Computed values

## HfP2S6 (Fdd2), As on S's site, site 16b at 0.01 0.23 0.17, in the growth that favours it most
r2SCAN+rVV10 with HSE06 band edges results
ΔEf(q = +3) with the Fermi energy at the VBM: 0.42 eV
ΔEf(q = +2) with the Fermi energy at the VBM: 0.41 eV
ΔEf(q = +1) with the Fermi energy at the VBM: 0.81 eV
ΔEf(q = 0) with the Fermi energy at the VBM: 1.66 eV
ΔEf(q = -1) with the Fermi energy at the VBM: 3.43 eV

## TaRuSb (F-43m), Sn on the Sb site (SnSb), at the allowed chemical potentials that minimize its formation energy
r2SCAN with HSE06 band edges results
ΔEf(q = 0) with the Fermi energy at the VBM: 0.81 eV
ΔEf(q = -1) with the Fermi energy at the VBM: 0.82 eV

## SnTa2O6 (C2/c), interstitial Ta, in the growth that favours it most
r2SCAN with HSE06 band edges results
ΔEf(q = +5) with the Fermi energy at the VBM: -3.99 eV
ΔEf(q = +4) with the Fermi energy at the VBM: -2.20 eV
ΔEf(q = +2) with the Fermi energy at the VBM: 2.34 eV
ΔEf(q = +1) with the Fermi energy at the VBM: 4.57 eV
ΔEf(q = 0) with the Fermi energy at the VBM: 6.95 eV

## LaMg2NbN4 (Pmn21), Zr on La's site, in the growth that favours it most
r2SCAN with HSE06 band edges results
remark: further charges may be stable
ΔEf(q = +1) with the Fermi energy at the VBM: -1.15 eV
ΔEf(q = 0) with the Fermi energy at the VBM: 1.75 eV

## CsSbF4 (Pbam), Ba on Cs's site, site 4h at 0.14 0.76 0.5, in the growth that favours it most
r2SCAN with HSE06 band edges results
ΔEf(q = +1) with the Fermi energy at the VBM: -2.16 eV
ΔEf(q = 0) with the Fermi energy at the VBM: 2.43 eV
ΔEf(q = -1) with the Fermi energy at the VBM: 6.58 eV

## AgInSeS (Cc), vacant S site (VS), at the allowed chemical potentials that minimize its formation energy
r2SCAN+rVV10 with HSE06 band edges results
ΔEf(q = +2) with the Fermi energy at the VBM: 1.11 eV
ΔEf(q = 0) with the Fermi energy at the VBM: 1.46 eV
ΔEf(q = -1) with the Fermi energy at the VBM: 2.81 eV
ΔEf(q = -2) with the Fermi energy at the VBM: 4.52 eV

## BaSb2O6 (P-31m), C on the O site (CO), at the allowed chemical potentials that minimize its formation energy
r2SCAN with HSE06 band edges results
remark: further charges may be stable
ΔEf(q = +1) with the Fermi energy at the VBM: 2.87 eV
ΔEf(q = 0) with the Fermi energy at the VBM: 5.84 eV
ΔEf(q = -1) with the Fermi energy at the VBM: 9.87 eV

## LaNbO4 (I41/a), Mg on La's site, in the growth that favours it most
r2SCAN with HSE06 band edges results
ΔEf(q = +2) with the Fermi energy at the VBM: 0.82 eV
ΔEf(q = +1) with the Fermi energy at the VBM: 1.88 eV
ΔEf(q = -1) with the Fermi energy at the VBM: 4.21 eV

## Sr2ZnS3 (Pnma), Li on the Sr site (LiSr), 4c position, (x, y, z) = (0.24, 0.25, 0.96), growth chemical potentials minimizing the defect's E_form
r2SCAN with HSE06 band edges results
remark: further charges may be stable
ΔEf(q = +1) with the Fermi energy at the VBM: 0.80 eV
ΔEf(q = 0) with the Fermi energy at the VBM: 1.27 eV
ΔEf(q = -1) with the Fermi energy at the VBM: 1.80 eV

## CuPt-ordered GaAlAs2, As-on-Al antisite defect (AsAl), at the allowed chemical potentials that minimize its formation energy
r2SCAN with HSE06 band edges results
ΔEf(q = +2) with the Fermi energy at the VBM: 0.22 eV
ΔEf(q = +1) with the Fermi energy at the VBM: 0.76 eV
ΔEf(q = 0) with the Fermi energy at the VBM: 1.73 eV
ΔEf(q = -1) with the Fermi energy at the VBM: 3.63 eV
ΔEf(q = -2) with the Fermi energy at the VBM: 5.69 eV

## Rb2TbScTe4 (P2/m), Fe on Sc's site, in the growth that favours it most
r2SCAN+rVV10 with HSE06 band edges results
ΔEf(q = +1) with the Fermi energy at the VBM: 1.54 eV
ΔEf(q = 0) with the Fermi energy at the VBM: 1.19 eV
ΔEf(q = -1) with the Fermi energy at the VBM: 1.91 eV
ΔEf(q = -2) with the Fermi energy at the VBM: 3.81 eV

## Mg2Ge3O8 (C2/m), F on the O site (FO), Wyckoff site 8j, x = 0.11, y = 0.23, z = 0.87, optimal growth conditions for forming the defect
r2SCAN with HSE06 band edges results
ΔEf(q = +1) with the Fermi energy at the VBM: -2.42 eV
ΔEf(q = -1) with the Fermi energy at the VBM: 7.17 eV

## Cd4ZnS5 (R3m), Ho on Cd's site, site 3a at 0 0 0, in the growth that favours it most
r2SCAN with HSE06 band edges results
ΔEf(q = +1) with the Fermi energy at the VBM: -0.85 eV
ΔEf(q = 0) with the Fermi energy at the VBM: 1.32 eV

## Ba4O3 (P-43m), F on the O site (FO), at the allowed chemical potentials that minimize its formation energy
r2SCAN+rVV10 with HSE06 band edges results
ΔEf(q = -1) with the Fermi energy at the VBM: 0.64 eV

## NbRhGe (F-43m), N on the Ge site (NGe), at the allowed chemical potentials that minimize its formation energy
r2SCAN with HSE06 band edges results
remark: further charges may be stable
ΔEf(q = +1) with the Fermi energy at the VBM: 4.62 eV
ΔEf(q = 0) with the Fermi energy at the VBM: 5.84 eV

## Ag2W2O7 (P-1), C on the O site (CO), 2i site at (0.3, 0.9, 0.8), in equilibrium with the host's decomposition products
r2SCAN with HSE06 band edges results
ΔEf(q = +2) with the Fermi energy at the VBM: 7.07 eV
ΔEf(q = 0) with the Fermi energy at the VBM: 9.18 eV
ΔEf(q = -2) with the Fermi energy at the VBM: 12.99 eV

## Li4GeO4 (Cmcm), vacant Ge site (VGe), at the allowed chemical potentials that minimize its formation energy
r2SCAN with HSE06 band edges results
remark: further charges may be stable
ΔEf(q = -3) with the Fermi energy at the VBM: 14.62 eV
ΔEf(q = -4) with the Fermi energy at the VBM: 19.22 eV

## PtF4 (Fdd2), Tm on the Pt site (TmPt), at the allowed chemical potentials that minimize its formation energy
r2SCAN with HSE06 band edges results
remark: further charges may be stable
ΔEf(q = 0) with the Fermi energy at the VBM: 2.38 eV
ΔEf(q = -1) with the Fermi energy at the VBM: 3.83 eV

## BaSm2PtO5 (P4/mbm), K on the Ba site (KBa), at the allowed chemical potentials that minimize its formation energy
r2SCAN with HSE06 band edges results
remark: further charges may be stable
ΔEf(q = -1) with the Fermi energy at the VBM: 1.14 eV

## Ge, substitutional Mg dopant (MgGe), at the allowed chemical potentials that minimize its formation energy
r2SCAN with HSE06 band edges results
remark: further charges may be stable
ΔEf(q = 0) with the Fermi energy at the VBM: 2.10 eV
ΔEf(q = -1) with the Fermi energy at the VBM: 2.24 eV
ΔEf(q = -2) with the Fermi energy at the VBM: 2.56 eV

## W3Te2Se4 (P-6m2), Nb on the W site (NbW), 2h site at (1/3, 2/3, 0.33), under growth conditions most favorable to the defect
r2SCAN+rVV10 with HSE06 band edges results
ΔEf(q = 0) with the Fermi energy at the VBM: 0.00 eV
ΔEf(q = -1) with the Fermi energy at the VBM: 0.08 eV

## Zn3(AsO4)2 (P2_1/c), As-on-Zn antisite defect (AsZn), 2a site at x = 0, y = 0, z = 0, growth conditions giving the lowest defect formation energy
r2SCAN with HSE06 band edges results
remark: further charges may be stable
ΔEf(q = +1) with the Fermi energy at the VBM: -1.15 eV

## MgO (Fm-3m), C on Mg's site, in the growth that favours it most
r2SCAN with HSE06 band edges results
remark: further charges may be stable
ΔEf(q = -4) with the Fermi energy at the VBM: 29.98 eV

## Cu2GaAlSe2S2 (C2), Mg on the Ga site (MgGa), at the allowed chemical potentials that minimize its formation energy
r2SCAN with HSE06 band edges results
ΔEf(q = 0) with the Fermi energy at the VBM: 0.94 eV
ΔEf(q = -1) with the Fermi energy at the VBM: 1.03 eV